Computed values

ZnSbO<sub>2</sub>F in P2<sub>1</sub>/m by r2SCAN+rVV10 => unit-cell volume (10 atoms) 132.5 Å³, volume per atom 13.25 Å³
TlBiS2 in Fd-3m by r2SCAN+rVV10 => unit cell volume (Z = 16) 1695 Å³
TaCaBaN<sub>3</sub> in C2/c by r²SCAN => volume of the unit cell (Z = 4) 392.9 Å³
WNb<sub>5</sub>HfN<sub>7</sub> in I4mm by r²SCAN => unit cell volume 302.7 Å³, number of formula units Z 2
β-cadmium diphosphide by r2SCAN+D3 => conventional cell volume (Z = 8) 551.3 Å³, volume per atom 22.97 Å³
CuPd<sub>3</sub>Co<sub>4</sub> in Immm by EAM (force field) => unit cell volume 204.5 Å³, number of atoms in the cell 16
Li2MgGe in P4/mmm by r²SCAN => cell volume 265.8 Å³, number of formula units Z 4
MnP-type chromium monophosphide in Pnma by r²SCAN => volume of the conventional unit cell 95.73 Å³, number of formula units Z 4
RhBiTe in Pmn2<sub>1</sub> by r²SCAN => volume of the conventional unit cell 147.1 Å³, number of atoms in the cell 6
NiMnFe<sub>2</sub> in P2/m by GGA-PBE (remark: not the ground state) => volume of the unit cell (4 atoms) 43.48 Å³
Al2PAs in R3m by r²SCAN => unit cell volume (hexagonal axes) 260.7 Å³, number of formula units Z 3, volume per atom 21.73 Å³
AlZnIr<sub>2</sub> in Fm-3m by rSCAN => unit cell volume (16 atoms) 215.2 Å³, volume per atom 13.45 Å³
Sn2Ge5C in Pm by N12 => unit cell volume (8 atoms) 179.2 Å³
Ac2La4O8IBr in I4/mmm by r²SCAN => unit cell volume 681.4 Å³, number of formula units Z 2
RhRuFeGe in F-43m by r²SCAN => unit cell volume (Z = 4) 214.4 Å³, volume per atom 13.40 Å³
Cd<sub>2</sub>CaP<sub>2</sub> in P-3m1 by GGA-PBEsol => volume of the conventional unit cell (5 atoms) 108.5 Å³
CoSnF7 in P-1 by HSE06+D3 => conventional cell volume (Z = 4) 495.0 Å³, volume per atom 13.75 Å³
Hg<sub>4</sub>Rb in Cmmm by r²SCAN => unit cell volume 340.8 Å³, number of formula units Z 2, volume per atom 34.08 Å³
CdBe<sub>2</sub>As<sub>2</sub> in P-3m1 by r²SCAN => volume of the conventional unit cell 84.20 Å³, number of formula units Z 1, volume per atom 16.84 Å³
Sn5S2Se2Te in R3m by MS0 => unit-cell volume (hexagonal axes) 813.7 Å³, number of atoms in the cell 30
Nb<sub>3</sub>MnO<sub>6</sub> in Immm by r2SCAN+U => conventional cell volume (40 atoms) 473.2 Å³
ZnCa<sub>15</sub>O<sub>16</sub> in P4<sub>2</sub>/nmc by r2SCAN0 => unit cell volume (Z = 2) 904.3 Å³, volume per atom 14.13 Å³
zinc(II) selenide by GGA-PBEsol => unit-cell volume 178.5 Å³, number of formula units Z 4
B7N3P3As in Imm2 by r²SCAN => cell volume V 260.5 Å³, number of atoms in the cell 28